First-principles data

[a dielectric-dependent hybrid + SOC] β-Al0.75Ga1.25O3/β-Ga2O3 on β-Al0.25Ga1.75O3(010) (remark: this method failed a lab check: barrier for holes): ΔEv (first layer relative to the second layer) = 0.024 eV
[r2SCAN+U] Tl2InUI6 in R3: Tl 6s orbital occupancy per atom = 2.0, centroid of the occupied Tl 6s PDOS (E_VBM = 0) = -5.02 eV, Tl 6p orbital occupancy per atom = 0.9, In 5s orbital occupancy per atom = 1.9, centroid of the occupied In 5s PDOS (E_VBM = 0) = -3.35 eV, In 5p orbital occupancy per atom = 0.9
[HSE06] Ca2Ti2SnSiO10 in C2, +2.25% biaxial strain in the (010) plane: calculated minimum direct band gap = 4.431 eV, strain energy Es = 7.250 meV/atom, average in-plane normal stress (+ tensile, − compressive) = 3.993 GPa
[r2SCAN+rVV10] Ti3CBi in Cmcm, orthorhombic: mean atomic volume = 16 Å^3/atom